Calculated properties

We ran DFT (r2SCAN) on Cu2SiS3 in Fdd2 and found that its 3d orbital population per Cu atom (occupied states) is 9.8, its DOS-weighted average of E − E_VBM over occupied Cu 3d states is -2.14 eV, its 3p orbital population per Si atom (occupied states) is 2.2, its 3p orbital population per S atom (occupied states) is 4.8 and its DOS-weighted average of E − E_VBM over occupied S 3p states is -4.84 eV.
We ran hybrid DFT (HSE06) on a mercury-on-tellurium antisite defect (Hg_Te) in HgBeTe2 in I-42d (remark: further charges may be stable) and found that its trap level E_t − E_v (2+/0) is 0.83 eV, its trap depth E_c − E_t (2+/0) is 1.08 eV, its trap level E_t − E_v (0/2−) is 1.43 eV and its trap depth E_c − E_t (0/2−) is 0.48 eV.
We ran DFT (r2SCAN) on HfPtAu in P4/nmm (remark: metallic, and in good metals electrons carry most of the heat) and found that its K/G is 2.60, its longitudinal elastic wave velocity (v_l) is 3.99 km s⁻¹, its transverse acoustic velocity is 2.01 km s⁻¹, its Debye sound velocity v_D is 2.26 km s⁻¹, its Debye temperature is 258 K and its minimum lattice thermal conductivity is 0.66 W/m-K.
When Ta2S5 in C2/c is calculated with MACE-MPA-0 (machine-learned potential), the Voigt–Reuss–Hill shear modulus is 22.19 GPa, the Hill Young's modulus E_H is 55.43 GPa, the polycrystalline Poisson's ratio ν (Hill average) is 0.249, the v_L (polycrystal) is 3.425 km s⁻¹, the shear sound speed (polycrystalline) is 1.980 km s⁻¹ and the θ_D from elastic constants is 233.9 K.
We ran DFT (r2SCAN) on La3ScO6 in R-3 (600 K) and found that its lattice thermal conductivity along the a axis is 2.9 W/m-K, its κ_ph ∥ b is 2.9 W/m-K and its lattice thermal conductivity along the c axis is 2.6 W/m-K.
We ran r²SCAN+rVV10 on C10H18N2O6Zn2 in P21/c and found that its single-axis rms displacement u_rms (N, 0 K) is 0.055 Å, its single-axis rms displacement u_rms (H, 0 K) is 0.130 Å, its single-axis rms displacement u_rms (Zn, 0 K) is 0.047 Å, its single-axis rms displacement u_rms (C, 0 K) is 0.062 Å and its single-axis rms displacement u_rms (O, 0 K) is 0.070 Å.
We ran r²SCAN+U on Mn3Cr3Sn2O16 in Cm and found that its first-order pressure coefficient of the electronic gap is -3.8 meV/GPa, its theoretical dE_g/d ln V is 0.54 eV, its theoretical volume deformation potential of the minimum direct band gap is 0.54 eV, its d(log moment)/d(log volume) is 0.53 and its K is 140 GPa.
When NiPd3O8(100) surface in P4332 (spin-paired calculation) is calculated with DFT (r2SCAN), the E_vac − E_VBM is 6.41 eV.
We ran SevenNet-l3i5 (machine-learned potential) on Ta4AuIn3 in P4/mmm (remark: without LO-TO splitting) and found that its highest-frequency Γ mode without LO–TO splitting is 161 1/cm.
When MgHfGa in P63/mmc is calculated with DFT (r2SCAN), the ρλ product along the least favorable axis is 41.4 ×10⁻¹⁶ Ω m².
We ran GFN1-xTB (tight binding) on In7P5As2 in I-4m2 (+4.5% biaxial strain parallel to (100)) and found that its volume is 28.4 Å^3/atom.
We ran DFT (r2SCAN) on Tm2Ni12P7 in P-6 and found that its R(450 nm) is 40 %, its R(550 nm) is 46 %, its R(633 nm) is 49 % and its R(650 nm) is 49 %.
When GaNbSbO5 in P-3m1 is calculated with r²SCAN+rVV10, the volume is 14.9 Å^3/atom.
When Cs3TeH in Pm-3m is calculated with WC (remark: doubtful: it includes the strain energy of another functional's geometry), the ΔE_f is -0.70 eV/atom.
We ran DFT (PBEsol) on Be2Zn2STe3 in Pmm2 and found that its ΔE_f is -0.44 eV/atom.
We ran DFT (r2SCAN) on Ca3ZnAl4 in Pmmn and found that its ε_2^inter(0.5 eV) is 15, its ε_2^inter(0.75 eV) is 21, its ε_2^inter(1 eV) is 34, its ε_2^inter(1.25 eV) is 30, its ε_2^inter(1.5 eV) is 29 and its ε_2^inter(2 eV) is 23.